According to r2SCAN meta-GGA, BaSi7N10 (Pc) has a unit cell volume (Z = 2) of 426.6 Å³.
According to DFT (PBE), marcasite-type RuN2 has a unit cell volume (6 atoms) of 54.60 Å³ and a volume per atom of 9.100 Å³.
At the r²SCAN+U level, CrHgRb2F4 (I4/mmm, #139) shows a cell volume of 318.7 Å³ and a number of formula units Z of 2.
At the HSEsol level, Zr2MgC (R-3m, #166) shows a unit cell volume (hexagonal axes) of 220.5 Å³ and a number of atoms in the cell of 12.